First-principles data

Formula & Functional & Result \\
\hline
CdZnTe2(001) (P-4m2) [zincblende (100)] on LaCuO2(01-12) (R-3m) & r2SCAN+rVV10 with HSE06 band edges & ΔEv (CdZnTe2 relative to LaCuO2) 1.55 eV; ΔEc (CdZnTe2 relative to LaCuO2) -0.74 eV \\
Pnma LaScO3(100) on F-43m SiGe(110) & r2SCAN+rVV10 with HSE06 band edges & ΔEv (LaScO3 relative to SiGe) -3.87 eV; ΔEc (LaScO3 relative to SiGe) 0.963 eV \\